Computed values

## Ruddlesden-Popper Fe2Sr3O6, start: r²SCAN
spin-polarised G₀W₀@r²SCAN (with r²SCAN+U's spin-orbit coupling added) results
spin–orbit-corrected G₀W₀(r²SCAN) bandgap: 2.70 eV
exchange splitting of the conduction band edge from G0W0 on top of r2SCAN including spin-orbit coupling: 0.00 eV
position of the lowest empty d state relative to the CBM from r²SCAN-based G₀W₀ with spin-orbit coupling: 0.00 eV

## cubic MoNi2O4 (Fd-3m, #227), start: r²SCAN
spin-polarised G₀W₀@r²SCAN (with r²SCAN+U's spin-orbit coupling added) results
spin–orbit-corrected G₀W₀(r²SCAN) bandgap: 1.27 eV
exchange splitting of the conduction band edge from G0W0 on top of r2SCAN including spin-orbit coupling: 0.75 eV
position of the lowest empty d state relative to the CBM from r²SCAN-based G₀W₀ with spin-orbit coupling: 0.00 eV